Calculated properties

Task: estimate the r2SCAN result for CoTaTe2 (P21/c).
Answer: unit-cell volume 384.3 Å³, number of atoms in the cell 16 and volume per atom 24.02 Å³

Q: What does PBEsol give for YPdAu4 (F-43m)?
A: The unit cell volume is 445.1 Å³, the number of formula units Z is 4 and the volume per atom is 18.54 Å³.

Task: estimate the WC result for Cs2PtC2 (P-3m1).
Answer: cell volume 138.3 Å³ and number of formula units Z 1

Q: What does PBE give for Mn3Fe2O5 (R-3m)?
A: The unit cell volume (hexagonal axes) is 315.1 Å³, the number of formula units Z is 3 and the volume per atom is 10.50 Å³.

Q: What does LAK give for Hf2GeAs3 (P-4m2)?
A: The cell volume V (6 atoms) is 114.6 Å³.

Q: What does HISS give for BaSrAgBi (F-43m)?
A: The volume of the unit cell is 565.1 Å³ and the number of atoms in the cell is 16.

Q: What does AM05 give for B2 FeAl?
A: The unit cell volume (Z = 1) is 23.04 Å³ and the volume per atom is 11.52 Å³.

Task: estimate the PET-OMat-S (machine-learned potential) result for NiTlTe (C2/m).
Answer: cell volume V 311.0 Å³, number of formula units Z 4 and volume per atom 25.92 Å³

Q: What does r2SCAN+D3 give for La10OSe14 (I41/acd)?
A: The cell volume V (Z = 8) is 5328 Å³.

Task: estimate the mBEEF result for SrMgPdGe2 (F222).
Answer: cell volume V 414.8 Å³ and number of atoms in the cell 20

Q: What does r2SCAN+rVV10 give for PbS (Cmcm)?
A: The cell volume (8 atoms) is 206.9 Å³.

Q: What does r2SCAN give for GdCr2GeAs (I4mm)?
A: The unit cell volume (Z = 2) is 180.9 Å³.